Simulation summary

DFT (r2SCAN) gives monoclinic ZnSnO2 in C2/m, monoclinic (300 K) a lattice thermal conductivity of 2.0 W/(m K), an isotopically pure lattice thermal conductivity of 2.0 W/(m K), a lattice thermal conductivity in 100 nm grains of 1.7 W/(m K), a lattice thermal diffusivity of 0.89 mm²/s, an isochoric heat capacity of 2.28 MJ/(m³ K) and a heat capacity weighted anharmonic linewidth percent of frequency of 4.5. DFT (r2SCAN) predicts that monoclinic Mg2Se3O8 in C2/c, monoclinic (300 K) has a lattice thermal conductivity of 1.7 W/(m K), an isotopically pure lattice thermal conductivity of 1.7 W/(m K), a lattice thermal conductivity in 100 nm grains of 1.5 W/(m K), a lattice thermal diffusivity of 0.79 mm²/s, an isochoric heat capacity of 2.14 MJ/(m³ K) and a heat capacity weighted anharmonic linewidth percent of frequency of 4.6. DFT (r2SCAN) predicts that orthorhombic SrGeOS in Pbcm, orthorhombic (600 K) has a lattice thermal conductivity of 2.6 W/(m K), an isotopically pure lattice thermal conductivity of 2.6 W/(m K), a lattice thermal conductivity in 100 nm grains of 2.0 W/(m K), a lattice thermal diffusivity of 1.4 mm²/s, an isochoric heat capacity of 1.84 MJ/(m³ K) and a heat capacity weighted anharmonic linewidth percent of frequency of 4.6. r2SCAN+U gives trigonal MgZnCoF6 in P-31c, trigonal (300 K) a lattice thermal conductivity of 6.8 W/(m K), an isotopically pure lattice thermal conductivity of 6.8 W/(m K), a lattice thermal conductivity in 100 nm grains of 5.0 W/(m K), a lattice thermal diffusivity of 2.1 mm²/s, an isochoric heat capacity of 3.15 MJ/(m³ K) and a heat capacity weighted anharmonic linewidth percent of frequency of 2.2.